Simulation summary

Crystal & Symmetry & System & Functional & Remark & Result \\
\hline
tetragonal titanium tantalum nitride (TiTaN2) & P4/mmm, #123 & - & r2SCAN meta-GGA & has imaginary modes & lowest phonon frequency ω_min (imaginary shown as negative) -37 cm-1; maximum phonon frequency 638 cm-1 \\
tetragonal niobium molybdenum boride (Nb2MoB2) & P4/mbm, #127 & - & r2SCAN meta-GGA & - & CIE 1976 lightness 78; a* -1; CIELAB yellow-blue coordinate b* -1; C* value in CIELAB color space 1 \\
hexagonal YSi2 & - & substitutional Pd on the Si site (Pd_{Si}), 1 in 16 & r2SCAN meta-GGA & doubtful: the k-mesh, or the interpolation on it, may be too coarse & lattice volume change on a per-atom basis -0.351 % \\
triclinic Y4N2STeSe & P-1, #2 & P-1 order with 60% unlike pairs & r2SCAN meta-GGA & - & cell volume per atom 23 A^3/atom \\
Zn2Cr3O8 & P63mc & at 300 K & r2SCAN+U & - & 50% thermal conductivity accumulation frequency at 100 nm grain size 82 cm-1; 90% thermal conductivity accumulation frequency at 100 nm grain size 255 cm-1 \\
triclinic Sn2(SO4)3 & P-1, #2 & - & r2SCAN meta-GGA & - & effective hole mass along a direction tilted 18° from the normal to the a–b plane 1.1 m_e; hole band mass in a direction inclined at 19° to [100] 3.6 m_e \\
cubic TaNS & P213, #198 & - & HSE06 hybrid DFT & - & theoretical E_g^dir 3.08 eV; theoretical band gap in the presence of spin-orbit coupling 2.36 eV \\
tetragonal ordered Mg0.5Zn0.5O & P-4m2, #115 & - & SevenNet-l3i5+D3(BJ) (machine-learned potential) & - & E_f -2.1 eV per atom \\
monoclinic C10H14Cl6Ga2S2 & C2/c, #15 & - & r2SCAN+rVV10 & - & theoretical E_g^dir 4.16 eV \\
La10Ga3As3 & P-62m & - & r2SCAN meta-GGA & - & Weiss temperature 15 K \\
tetragonal calcium silver antimonide (CaAgSb2) & P4/nmm, #129 & - & r2SCAN+rVV10 & - & density of states at the Fermi level with spin-orbit coupling 0.54 per eV per atom \\
tetragonal intermetallic SrPdCuGa2 & P4/nmm, #129 & - & r2SCAN meta-GGA & - & N(E_F) 0.50 per eV per atom \\
cubic barium germanide (Ba2Ge) & Fm-3m, #225 & - & r2SCAN meta-GGA & - & electron band mass 0.84 m_e \\
orthorhombic sodium lutetium chloride (NaLuCl4) & Pbcn, #60 & at 300 K & r2SCAN+rVV10 & - & intragranular κ_lat along the a axis (grain size 100 nm) 0.62 W/m·K; b-axis lattice thermal conductivity of a single 100 nm grain 0.49 W/m·K; grain-interior phonon thermal conductivity parallel to c at 100 nm grain size 0.81 W/m·K \\
monoclinic Mn6(PO4)4·H2O & Cc, #9 & - & r2SCAN+U & - & formation energy relative to the convex hull 0.0 meV atom⁻¹; crystallographic density D_x 3.63 g/cc \\
rhombohedral neodymium iron boride (NdFe12B6) & R-3m, #166 & - & r2SCAN meta-GGA & - & average Bader volume of Nd 17.9 Å3; average Bader volume of Fe 10.7 Å3; average Bader volume of B 9.3 Å3 \\
orthorhombic niobium molybdenum silicide (NbMo2Si6) & C222, #21 & - & r2SCAN meta-GGA & - & Re ε_r at 633 nm wavelength 22; imaginary part of the dielectric function at 633 nm 23 \\
tetragonal scandium cobalt arsenide (ScCoAs2) & P4/nmm, #129 & - & r2SCAN meta-GGA & - & net magnetic moment μ 0.2 μ_B/atom \\
SrSnBi2 & I-42d & - & r2SCAN+rVV10 & - & net magnetic moment μ 0.0 μ_B/atom \\
Sc4Al3 & P6/mmm & - & HSE06 hybrid DFT & - & lowest optical phonon frequency at Γ (imaginary shown as negative) 138.9 cm-1 \\
trigonal barium copper tantalum sulfide (Ba2CuTaS6) & P-3m1, #164 & - & r2SCAN meta-GGA & - & N(E_F) 0.29 per eV per atom \\
orthorhombic sodium copper selenide (NaCuSe) & Cmme, #67 & -1% biaxial strain in the (001) plane & r2SCAN meta-GGA & doubtful: it relaxed to a cell whose proportions differ from the given one's by over 8% & strong-absorption onset (α = 10 μm⁻¹) 3.221 eV; optical reflectivity at a wavelength of 589 nm 16.97 %; refractive index at 589 nm 2.401; extinction coefficient k at 589 nm 0.001; refractive index at 193 nm 1.607; extinction coefficient k at 193 nm 1.526 \\
cubic neodymium platinum oxide (Nd2Pt2O7) & Fd-3m, #227 & - & HSE06 hybrid DFT & 4f levels left out & theoretical E_g^dir 3.14 eV \\
monoclinic C8H14CuN4O8 & P21/c, #14 & - & r2SCAN+rVV10 & - & formation energy relative to the convex hull 171 meV atom⁻¹; atomization energy per atom 4.59 eV per atom; crystallographic density D_x 1.91 g/cc \\